First-principles data

formula	space group	method	CBM effective mass [m₀]
titanite (CaTiSiO₅)	C2/c	r2SCAN	2.00
NaAgAl2Te4	I-4	r2SCAN+rVV10	0.19
Sc₃O₂F₅	Pnma	r2SCAN	5.70
ZnP₄O₁₁	P1̄	r2SCAN	0.53
C₁₄H₂₂Cl₄N₄	P1̄	r2SCAN+rVV10	4.50
Ba₂SiTe₄	Ama2	r2SCAN	0.41
RbKAu₂F₈ (rubidium potassium gold fluoride)	I4̄	r2SCAN	9.50
KCrSn2Br8	P-1	r2SCAN+U+rVV10	2.50
C10H22Cl2CuN2	C2	r2SCAN+rVV10	33.00
Cs₃RbMn₂Cl₈ (cesium rubidium manganese chloride)	P3̄m1	r2SCAN+U+rVV10	0.53
NaBe4SbO7	P63mc	r2SCAN	0.61
C₁₈H₁₉BrO₂	P2₁	r2SCAN+rVV10	4.50
Na₃SrEu₂Bi₃ intermetallic	Amm2	r2SCAN+rVV10	0.13
HgBeTe₂ (mercury beryllium telluride)	Pna2₁	r2SCAN+rVV10	0.32
Sc2UO6	P42/mnm	r2SCAN	37.00
Ba₂MgSbAs	Cmc2₁	r2SCAN+rVV10	0.40